Simulation summary

compound & symmetry & case & method & result \\
\hline
AuSrO₂ & C2/m & gap: HSE06, wavelength: 589, thickness: 500 & an independent-particle absorption spectrum (r2SCAN, shifted to HSE06's gap) & theoretical height of the onset of absorption above the band gap 0.26 eV; refractive index at 589 nm 2.44; birefringence at 589 nm 0.454 \\
Zn2Te3O8 & C2/c & gap: HSE06, wavelength: 589, thickness: 500 & an independent-particle absorption spectrum (r2SCAN, shifted to HSE06's gap) & theoretical height of the onset of absorption above the band gap 0.00 eV; refractive index at 589 nm 2.03; birefringence at 589 nm 0.152 \\
PdSr₂O₃ & Immm & - & an independent-particle absorption spectrum (r2SCAN, shifted to HSE06's gap) & theoretical height of the onset of absorption above the band gap 1.44 eV; birefringence at 589 nm 0.227; refractive index at 589 nm 2.23 \\